Calculated properties

Compound	Space group	Functional	Rigidity modulus [GPa]	Young's modulus [GPa]	Poisson's coefficient ν	Theoretical density [g cm⁻³]	Incompressibility K [GPa]	Universal anisotropy index A^U
HfNb2Ta	P4/mmm	r2SCAN meta-GGA	40.9	113	0.38	11.9	152	0.16
Pt2RuSc4	R-3m	r2SCAN meta-GGA	52.4	138	0.31	8.34	122	0.50